* Fe2Ba2N3 (space group Cmce, orthorhombic): r2SCAN magnetic moment 0.00 μB/formula unit
* Rh3Mn2Sb (space group P-3m1, trigonal): TM magnetic moment 9.75 μB/formula unit
* NiAs-type BaO: r2SCAN+rVV10 magnetic moment 0.00 μB/formula unit
* ZnMnLa6N2 (space group I4/mmm, tetragonal): LDA (remark: another spin order may be lower) magnetic moment 3.10 μB/formula unit
* Rh5CoMo2 (space group Amm2, orthorhombic): PBEsol (remark: other calculations of this phase find no net moment) magnetic moment 0.55 μB/formula unit
* Hf15NiO32 (space group P1, triclinic): r2SCAN magnetic moment 0.00 μB/formula unit
* Fe7Mn2Hf3 (space group R-3m, rhombohedral): r2SCAN magnetic moment 0.00 μB/formula unit
* FeMnGd2C4 (space group P-4m2, tetragonal): r2SCAN magnetic moment 0.00 μB/formula unit
* Fe6Nb7 μ phase: r2SCAN magnetic moment 0.00 μB/formula unit
* In3Zr4Na4N2 (space group P3m1, trigonal): r2SCAN+rVV10 magnetic moment 0.00 μB/formula unit
* VBaAs2O8 (space group C2/m, monoclinic): r2SCAN-L (remark: other calculations of this phase find no net moment) magnetic moment 1.00 μB/formula unit
* VScSe2Te2 (space group P-6m2, hexagonal): PBE+D3(BJ) (remark: another spin order may be lower) magnetic moment 1.21 μB/formula unit